DFT results

Within r2SCAN, LiInSe2 (Pna21) is found to have a cell volume (Z = 4) of 421.9 Å³.
WVAsP (Pmn2_1, #31) was studied in r2SCAN, where its unit cell volume (Z = 2) equals 119.9 Å³.
Within r2SCAN, indium gallium antimonide (In4GaSb5) (I-4, #82) is found to have a unit cell volume of 676.8 Å³ and a number of formula units Z of 2.
GaBAs2 (P3m1, #156) was studied in PBE, where its cell volume V equals 148.5 Å³ and its number of formula units Z equals 2.
Sr2PdAl2Ga (P-6m2) was studied in r2SCAN, where its unit-cell volume (6 atoms) equals 156.9 Å³ and its volume per atom equals 26.14 Å³.
Within r2SCAN, titanium ruthenium oxide (Ti3Ru2O11) (P-1, #2) is found to have a unit-cell volume of 343.0 Å³, a number of formula units Z of 2 and a volume per atom of 10.72 Å³.
Within PBE, LuOs3B2 (P6/mmm) is found to have a cell volume V of 79.63 Å³ and a number of atoms in the cell of 6.
Within PBEsol, Cs2TlInTe2 (Pm) is found to have a cell volume of 520.4 Å³ and a number of formula units Z of 2.
Within r2SCAN, YCaPS (R3m, #160) is found to have a unit-cell volume (hexagonal axes) of 280.1 Å³ and a number of atoms in the cell of 12.
Within PBEsol, Sr (Fm-3m) is found to have a unit-cell volume of 207.3 Å³ and a number of atoms in the cell of 4.
Within HSE06, platinum iridium germanide (Pt3IrGe4) (C2/m, #12) is found to have a volume of the unit cell (16 atoms) of 263.0 Å³.
Sc3Ge2N3O4 (I-4m2, #119) was studied in SevenNet-0 (machine-learned potential), where its volume of the unit cell equals 259.3 Å³ and its number of formula units Z equals 2.
Within PBE+U, FeSO4 (Pnma, #62) is found to have a unit-cell volume (24 atoms) of 300.5 Å³ and a volume per atom of 12.52 Å³.
Within PBE, titanium tin oxide (Ti3SnO8) (R-3, #148) is found to have a unit-cell volume (hexagonal axes) of 369.5 Å³, a number of formula units Z of 3 and a volume per atom of 10.27 Å³.
indium gallium phosphide (In5Ga3P8) (R3m, #160) was studied in PET-OMAD-S (machine-learned potential), where its unit cell volume (hexagonal axes) equals 1124 Å³ and its number of formula units Z equals 3.
Pb3S2Se (C2/c) was studied in HSE06, where its cell volume equals 660.3 Å³, its number of atoms in the cell equals 24 and its volume per atom equals 27.51 Å³.
strontium titanium ruthenium oxide (Sr2TiRuO6) (Fm-3m, #225) was studied in HSE06, where its unit cell volume (Z = 4) equals 474.5 Å³.
Within r2SCAN, Ca3MgLa2Pt4 intermetallic (C222, #21) is found to have a conventional cell volume (20 atoms) of 488.2 Å³ and a volume per atom of 24.41 Å³.
BaGe7As12 (R-3, #148) was studied in SevenNet-l3i5 (machine-learned potential), where its unit-cell volume (hexagonal axes) equals 1534 Å³, its number of formula units Z equals 3 and its volume per atom equals 25.56 Å³.
Pt2RhCoAl4 intermetallic (Cmmm, #65) was studied in SevenNet-l3i5 (machine-learned potential), where its volume of the conventional unit cell (16 atoms) equals 219.5 Å³.
Within PET-MAD-S 1.6 (machine-learned potential), 3R-CaSi2 (R-3m) is found to have a volume of the conventional unit cell (hexagonal axes) of 202.0 Å³, a number of atoms in the cell of 9 and a volume per atom of 22.44 Å³.
Within HSE06, TaFe4Pd (F-43m) is found to have a unit-cell volume of 327.8 Å³, a number of atoms in the cell of 24 and a volume per atom of 13.66 Å³.
Within PBEsol, Cd3Zn3Se5Te (P3m1) is found to have a unit cell volume (Z = 1) of 313.9 Å³.
KAs4O6I (P6/mmm, #191) was studied in PBEsol, where its unit cell volume equals 221.8 Å³ and its number of formula units Z equals 1.
Within r2SCAN+U, ZnNiHfO4 (Imma) is found to have a volume of the conventional unit cell of 322.0 Å³, a number of formula units Z of 4 and a volume per atom of 11.50 Å³.
Within r2SCAN, Zn2Tl3KB4O10 (P1, #1) is found to have a cell volume V (Z = 1) of 323.2 Å³ and a volume per atom of 16.16 Å³.
MnP-type NiGe was studied in r2SCAN+SOC, where its volume of the unit cell (8 atoms) equals 106.4 Å³.
BaSr2O4 (I4/mmm, #139) was studied in HSE06, where its volume of the unit cell (Z = 2) equals 240.7 Å³.
S (P3121) was studied in SevenNet-l3i5 (machine-learned potential), where its unit cell volume (3 atoms) equals 94.70 Å³.
Within PET-MAD-S 1.6 (machine-learned potential), vanadium manganese copper silicide (V10MnCuSi4) (I-42m, #121) is found to have a cell volume V (32 atoms) of 400.3 Å³ and a volume per atom of 12.51 Å³.
Within PET-OMat-S (machine-learned potential), PtCu4Ni2 intermetallic (P-1, #2) is found to have a unit cell volume (Z = 1) of 84.58 Å³ and a volume per atom of 12.08 Å³.
TaW2Ti intermetallic (Pm, #6) was studied in PBEsol, where its volume of the conventional unit cell (4 atoms) equals 64.48 Å³.